Computed values

DFT (r2SCAN) predicts that the Zn-vacancy pair (Zn_Al–v_N) in 2H-AlN has a transition level above valence band (+2/+1) of 0.72 eV, a transition level above valence band (+1/0) of 0.96 eV, a transition level above valence band (0/-1) of 4.24 eV and a transition level above valence band (-1/-2) of 4.90 eV. r2SCAN+U gives orthorhombic Y3MoO7 (space group C2221) a hole mass (along c) of 1.8 m_e, a hole mass (along b) of 3.2 m_e and a hole mass (along a) of 6.5 m_e. r2SCAN shifted to the HSE06 gap gives NaHf2(AsO4)3 (space group R-3c) a refractive index at long wavelengths of 1.68, an electronic permittivity of 2.82, a refractive index at 589 nm of 1.70, a birefringence at long wavelengths of 0.007, a birefringence at 589 nm of 0.007 and a Abbe number of 51. r2SCAN+rVV10 gives amorphous Al48Li35Si17 oxide (remark: a learned potential made the glass) a density of 2.60 g/cm³. hybrid DFT (HSE06) predicts that a tetragonal TiFe2Al5(100) slab (space group I4/mmm) (9.8 Å thick layer) has a magnetic moment of 0.67 μB/atom. DFT (r2SCAN) predicts that orthorhombic Na3BeAlSi2O8 (space group P21212) has a rms displacement along one axis at 0 K (Na) of 0.065 Å, a rms displacement along one axis at 0 K (Be) of 0.059 Å, a rms displacement along one axis at 0 K (Al) of 0.044 Å, a rms displacement along one axis at 0 K (Si) of 0.041 Å and a rms displacement along one axis at 0 K (O) of 0.058 Å. r2SCAN with HSE06 band edges gives Li on Sr's site in Sr2Zr3O8 (space group C2/m) (remark: further charges may be stable) a unpaired electrons (charge +1) of 0.00, a unpaired electrons (charge 0) of 1 and a unpaired electrons (charge -1) of 0.00. DFT (r2SCAN) predicts that trigonal CrCdGaF6 (space group P312) has a volume of 15.8 Å³/atom. DFT (r2SCAN) gives orthorhombic Mo2NiPd6 (space group Fmmm) an electrons per atom (filled shells, Mo 4d) of 5.1, a band centre from the Fermi level (filled shells, Mo 4d) of -2.79 eV, an electrons per atom (filled shells, Ni 3d) of 8.8, a band centre from the Fermi level (filled shells, Ni 3d) of -1.76 eV, an electrons per atom (filled shells, Pd 4d) of 9.2 and a band centre from the Fermi level (filled shells, Pd 4d) of -3.26 eV. r2SCAN+rVV10 predicts that a Fm-3m TaN(100)/Pca21 HfO2(100) junction (remark: this method failed a lab check: work of separation) has a work of separation of 2.46 J/m². PET-OMat-S (machine-learned potential) gives monoclinic NiMn2S4 (space group C2/m) (remark: not the ground state) a bulk modulus of 102 GPa. DFT (r2SCAN) gives tetragonal Sr2MgCu4Si3 (space group P-4m2) a colour CIELAB (L*) of 76, a colour CIELAB (a*) of 4, a colour CIELAB (b*) of 7 and a colour CIELAB (C*) of 8. r2SCAN+rVV10 predicts that rhombohedral Cs4La3PuTe8 (space group R-3m) has a nearest neighbours (Pu–Te) of 3.19 Å, a nearest neighbours (La–Te) of 3.24 Å and a nearest neighbours (Cs–Te) of 3.80 Å. Boltzmann equation in PET-MAD, on a structure that the potential relaxed and DFT didn't predicts that cubic NaCuTe (space group F-43m) (temperature: 300) has a mean width of the phonons, as a share of their frequency, at 300 K by the Boltzmann equation in a learned potential of 12.71 %. DFT (r2SCAN) gives orthorhombic ScNb5Mo6 (space group Immm) a nearest neighbours (Nb–Mo) of 2.77 Å and a nearest neighbours (Sc–Mo) of 2.83 Å. DFT (r2SCAN) predicts that Y2Au5Ga3 (space group Cmc21) has a mean Bader charge (Y) of 1.79 e, a mean Bader charge (Au) of -0.91 e and a mean Bader charge (Ga) of 0.32 e. r2SCAN+rVV10 predicts that a Cmc21 Ag2GeS3(110)/P4/nmm BaZrN2(001) junction has a work of separation of 0.63 J/m², a shortest distance across of 3.05 Å and an interface dipole of 3.03 eV. r2SCAN-L predicts that rhombohedral Ga4Al3P3Sb4 (space group R3m) (remark: doubtful: it includes the strain energy of another functional's geometry) has a formation energy of -0.30 eV/atom. r2SCAN+U+rVV10 predicts that triclinic CrVF8 (space group P1) has a calculated band gap of 1.42 eV. DFT (r2SCAN) predicts that monoclinic TiV5C4 (space group C2/m) has a plasma frequency of 2.71 eV, a rms Fermi velocity of 2.39 ×10⁵ m/s, a resistivity times mean free path of 17.8 ×10⁻¹⁶ Ω m², a lowest plasma frequency of 2.26 eV, a highest plasma frequency of 2.99 eV and a resistivity times mean free path along best axis of 15.9 ×10⁻¹⁶ Ω m². DFT (r2SCAN) predicts that monoclinic RbNiMnS3 (space group P21/m) has a states at the Fermi level per eV per atom of its element (Ni 3d) of 0.55, a states at the Fermi level per eV per atom of its element (Mn 3d) of 0.066 and a states at the Fermi level per eV per atom of its element (S 3p) of 0.20. HISS+SOC predicts that the (100) surface of HgTl4S2 (space group P-1) (15.5 Å film) has a surface electron affinity of 3.31 eV. DFT (PBEsol) gives Al2Ga2Sb3As (space group P3m1) (remark: without LO-TO splitting) a highest zone-center phonon of 327 cm-1. DFT (r2SCAN) predicts that tetragonal La2RhIr3Sn4 (space group P-4m2) has a calculated band gap of 0.00 eV.